DFT results

band alignment (HSE06, as a correction to r2SCAN) predicts that a (001)-oriented tetragonal La4 O9 S3 Ti3 surface (P4/nmm, No. 129) (against: water) has a HSE06 driving force for photocatalytic H₂ evolution at pH 7 of -0.42 eV, a band-edge overpotential for oxygen evolution χ(O₂) at pH 7 (HSE06) of 1.27 eV and a limiting margin by which the HSE06 band edges straddle the water redox potentials at pH 7 of -0.42 eV.